DFT results

Compound	Symmetry	Case	Theory	Result
spinel magnesium chromite	-	-	r2SCAN+U	mean Bader effective charge QB of Mg 1.75 e; mean Bader effective charge QB of Cr 1.85 e; mean Bader effective charge QB of O -1.36 e
GdScGeH	I4/mmm, tetragonal	-	DFT (r2SCAN)	unscreened plasma frequency 2.09 eV; √⟨v_F²⟩ 3.30 ×10⁵ m/s; ρλ 47.4 ×10⁻¹⁶ Ω m²; minimum plasma frequency 1.70 eV; largest principal plasma frequency 2.71 eV; ρλ along the most favorable axis 38.6 ×10⁻¹⁶ Ω m²
Zn₄MnTe₅	I4̄, tetragonal	at T = 300 K	r2SCAN+rVV10	κL ∥ a (within one 100 nm grain) 4.4 W m-1 K-1; single-grain lattice thermal conductivity κl (b axis, 100 nm grain) 4.4 W m-1 K-1; c-axis κph within one 100 nm crystallite 4.2 W m-1 K-1
Fe₁₅Ir	Pm3̄m, cubic	-	DFT (r2SCAN)	Im ε_inter at ħω = 0.5 eV 54; Im ε_inter at ħω = 0.75 eV 28; Im ε_inter at ħω = 1 eV 24; Im ε_inter at ħω = 1.25 eV 23; Im ε_inter at ħω = 1.5 eV 23; Im ε_inter at ħω = 2 eV 19
Y₃Ni₂Si₂	Immm, orthorhombic	(010) slab, 8.1 Å thick film	DFT (PBEsol)	E_vac − EF 3.32 eV
LaErCu₂Si₂	P3̄m1, trigonal	-	hybrid DFT (HSE06)	computed band gap 0.00 eV
TlPt₂S₃	P3̄m1, trigonal	p-type carriers	HSE06 + spin-orbit coupling	(PF/τ)_max (300 K) 20 ×10¹⁰ W/(m K² s); (PF/τ)_max (600 K) 44 ×10¹⁰ W/(m K² s); (PF/τ)_max (900 K) 51 ×10¹⁰ W/(m K² s)
C12H14Br2I4N2Pb	P21/c	-	r2SCAN+rVV10	ΔEf -0.16 eV atom⁻¹